First-principles data

La2CeO4S in R-3m by PBEsol, quasi-harmonic to first order, at constant pressure → molar heat capacity Cp at 300 K using the PBEsol functional 176.0 J/(mol K)
rock-salt LiBr in Fm-3m, at 15 gigapascals by GGA-PBEsol → mean coefficient of linear thermal expansion at T = 300 K 12.89 ×10⁻⁶ K⁻¹, average Grüneisen parameter at 300 K 1.402, heat capacity at constant pressure (300 K) 43.90 J/(mol K), third-law entropy at 298.15 K 51.82 J/(mol K) [measured: LiBr (Fm-3m) at ambient pressure: linear thermal expansion coefficient 49 10⁻⁶/K (273 K), Grüneisen parameter 1.7 (298 K, thermal expansion), heat capacity 11.69 cal/(mol K) (298 K), standard entropy 74.3 J/(mol K) (298 K)]
K2MnSe4 in I-42d by a learned potential, harmonic, at constant volume, on a structure that the potential relaxed and DFT didn't → MLIP harmonic CV(298 K) 168.0 J/(mol K)
K2HF in P4/mmm by PET-OMAD-S (machine-learned potential) → mean coefficient of linear thermal expansion at T = 300 K 38.34 ×10⁻⁶ K⁻¹, average Grüneisen parameter at 300 K 1.389, heat capacity at constant pressure (300 K) 87.52 J/(mol K), third-law entropy at 298.15 K 121.64 J/(mol K)
C14 SrMg2 in P63/mmc by GGA-PBEsol → lowest zone-centre optic mode frequency (negative when imaginary) 63.12 cm^-1, mean coefficient of linear thermal expansion at T = 300 K 21.61 ×10⁻⁶ K⁻¹, average Grüneisen parameter at 300 K 1.318, heat capacity at constant pressure (300 K) 75.48 J/(mol K), third-law entropy at 298.15 K 116.49 J/(mol K)